First-principles data

r2SCAN meta-GGA predicts that ScTiAs2 (space group R-3m) has a DOS(E_F) of 0.48 per eV per atom.
r2SCAN meta-GGA predicts that Nb5 Pt1 (space group Cmmm, orthorhombic) has a DOS(E_F) of 0.76 per eV per atom.
r2SCAN meta-GGA gives Zr6IrSe2 (space group P-62m) a DOS(E_F) of 0.51 per eV per atom.
r2SCAN+rVV10 predicts that Bi2 Rh1 Sr1 (space group Immm, orthorhombic) has a DOS(E_F) of 0.48 per eV per atom.
r2SCAN meta-GGA gives Ga3 Nb1 Ti2 (space group Cmmm, orthorhombic) a DOS(E_F) of 0.50 per eV per atom.
r2SCAN meta-GGA predicts that As2 Pd1 Sn1 (space group C2/m, monoclinic) has a DOS(E_F) of 0.29 per eV per atom.
r2SCAN meta-GGA gives Ca1 Ga2 Mg6 (space group P4/mmm, tetragonal) a DOS(E_F) of 0.33 per eV per atom.
r2SCAN meta-GGA gives Ag2 Al5 Sr1 (space group Immm, orthorhombic) a DOS(E_F) of 0.26 per eV per atom.
r2SCAN meta-GGA gives HoCu4Cd (space group F-43m) a DOS(E_F) of 0.43 per eV per atom.
r2SCAN meta-GGA gives Ca1 In1 Sn1 Sr1 (space group F-43m, cubic) a DOS(E_F) of 0.59 per eV per atom.
r2SCAN meta-GGA predicts that Nb6OsPt (space group Pm-3) has a DOS(E_F) of 0.57 per eV per atom.
r2SCAN meta-GGA predicts that Ce2TiReN6 (space group P21/c) has a DOS(E_F) of 0.36 per eV per atom.
r2SCAN meta-GGA predicts that Gd1 Si1 Tc1 (space group P4/nmm, tetragonal) has a DOS(E_F) of 0.51 per eV per atom.
r2SCAN meta-GGA gives Cu5 In1 Y12 (space group Immm, orthorhombic) a DOS(E_F) of 0.76 per eV per atom.
r2SCAN meta-GGA predicts that B2 Co5 Zn1 Zr2 (space group P4/mbm, tetragonal) has a DOS(E_F) of 0.24 per eV per atom.
r2SCAN meta-GGA gives L21 YCu2In a DOS(E_F) of 0.33 per eV per atom.